1. AlIn3Sb4 [I-42m]: r2SCAN+rVV10 with HSE06 band edges n-type doping limit (E_CBM − EF) -0.43 eV